First-principles data

Te6O11Cl2 (P21) / r²SCAN (remark: without LO-TO splitting) / highest zone-center phonon 812 cm⁻¹
cadmium selenide (P4/nmm) / MACE-MPA-0+D3(BJ) (machine-learned potential) / elastic constant C44 14.06 GPa
Ga6Al2TeSe7 (P3m1), +0.5% isotropic strain within the (10-10) plane / PBE+D3(BJ) (remark: doubtful) / electron effective mass 0.39 electron masses
MgZnBe4N4 (P2/m) / HSEsol / theoretical least direct gap 5.09 eV / density 4.05 g/cm³ / energy above competing phases 34 meV/atom
Sn2SeS (Pmn21) / vdW-DF3-opt2 / density 5.61 g/cm³ / energy above competing phases 6 meV/atom
TiNbCu4(110) slab (Amm2), 5.7-Å-thick slab / r²SCAN (remark: doubtful: it includes the strain energy of another functional's geometry) / surface energy 2.09 J/m²